Computed values

Crystal	Symmetry	Case	Method	Remark	Result
KHgF<sub>3</sub>	Pm-3m	-	r2SCAN + spin-orbit coupling	The undoped crystal's own electrons and holes change the coefficient by 10 μV/K or more up to 10¹⁸ per cm³ at 900 K, and the second set's often at heavier doping and lower temperature too. Those values hang on the gap, and on giving electrons and holes the same relaxation time. r2SCAN usually makes a gap too narrow. HSE06 gives these bands a gap of 2.16 eV	intrinsic conductivity normalised by the relaxation time τ at 600 K 0.0011 ×10¹⁸ per Ω m s; intrinsic conductivity normalised by the relaxation time τ at 900 K 0.038 ×10¹⁸ per Ω m s
Zr<sub>4</sub>Zn<sub>2</sub>O	C2/m	-	r²SCAN	-	free-carrier plasma frequency 3.6 eV; root-mean-square Fermi velocity 0.32 ×10⁶ m/s; logarithmic average phonon frequency ω<sub>log</sub> 14 meV; α²F(ω)/ω-weighted RMS phonon energy 18 meV; Eliashberg function moment 2∫ω α²F(ω) dω 280 meV²; phonon energy at which the cumulative electron-phonon coupling λ(ω) reaches half its total 15 meV
Ba<sub>4</sub>Ta<sub>2</sub>O<sub>9</sub>	P6<sub>3</sub>/m	-	r²SCAN	-	wavenumber of the highest-lying longitudinal polar phonon 786 1/cm
Mg<sub>15</sub>NiO<sub>16</sub>	P4/mmm	-	r2SCAN+U	-	computed energy gap 3.98 eV
NiV<sub>2</sub>Te<sub>2</sub>O<sub>10</sub>	P-1	at 300 K	r2SCAN+U	-	median free path ℓ of the phonons that carry heat 22 nm; κ-weighted median phonon speed 2.8 km/s; median τ of heat-carrying phonons 8.0 ps
ordered Cd<sub>0.25</sub>Hg<sub>0.25</sub>Zn<sub>0.5</sub>Te	Pm	-	r²SCAN	-	formation enthalpy -0.44 eV atom⁻¹
K<sub>4</sub>Cm<sub>2</sub>(CO<sub>3</sub>)<sub>3</sub>F<sub>4</sub>	C2	-	r2SCAN shifted to the HSE06 gap	-	n(0) 1.58; high-frequency relative permittivity 2.50; refractive index n (λ = 589 nm) 1.59; static electronic birefringence 0.109; Δn at 589 nm 0.115; V<sub>d</sub> 71
Sr<sub>2</sub>TiOsO<sub>6</sub>	Fm-3m	-	PET-OMat-S (machine-learned potential)	-	lowest zone-center optical phonon frequency (negative if imaginary) 28.74 1/cm
Ba<sub>3</sub>CuAg<sub>2</sub>O<sub>6</sub>	C2/m	-	MACE-MPA-0 (machine-learned potential)	-	polycrystalline shear wave velocity 2.599 km/s; θ<sub>D</sub> from elastic constants 335.1 K
FeCo<sub>3</sub>Pt	P2<sub>1</sub>/m	+0.75% biaxial strain in the (001) plane	GGA-PBEsol	-	magnetization M 1.60 μB/atom
FeRuO<sub>4</sub>	P2<sub>1</sub>/c	-	HSE	-	high-frequency relative permittivity 9.68; optical refractive index 3.11; refractive index anisotropy (Δn) 0.042; below-gap reflectance 0.264; α<sub>e</sub> 11.2 Å³ per formula unit
LuPO4	I41/a	Mg substituting for Lu, 1 in 4	GGA-PBEsol	-	net spin magnetisation per cell 1 μ_B; maximum site-projected spin moment 0.075 μ_B
Ti<sub>8</sub>C<sub>2</sub>N	C2/m	-	r²SCAN	-	second-order elastic constant C<sub>46</sub> -6.2 GPa
Ag2CdPbS2Se2	Fmm2	-	r²SCAN	-	lowest zone-center optical phonon frequency (negative if imaginary) 26.40 1/cm
NaPbB<sub>5</sub>O<sub>9</sub>	P2<sub>1</sub>/c	-	r²SCAN	-	Pb 6s orbital occupancy per atom 1.9; occupied Pb 6s band center relative to the valence band maximum -4.70 eV; Pb 6p orbital occupancy per atom 0.9; occupied Pb 6p band center relative to the valence band maximum -2.63 eV; B 2p orbital occupancy per atom 1.1; occupied B 2p band center relative to the valence band maximum -5.20 eV
C24H48N2O2	P-1	-	r2SCAN+rVV10	-	zz component of the O electric-field-gradient tensor in its principal axis system 28.4 ×10²¹ V/m²; η<sub>Q</sub>(O) 0.70; size of the O NMR quadrupolar coupling C<sub>Q</sub> 17.6 MHz; highest O NQR frequency 4.89 MHz; zz component of the N electric-field-gradient tensor in its principal axis system -8.94 ×10²¹ V/m²; η<sub>Q</sub>(N) 0.24